Calculated properties

r2SCAN run on Hf2Co2Sn (Cmmm) finished: density of states at the Fermi energy = 0.58 per eV per atom